Compound	Theory	net change in energy since the start [eV]
Si: silicon with 1 B added and 3 Si removed, in charge state −2, structure f5aa0b	DFT-r2SCAN	0.00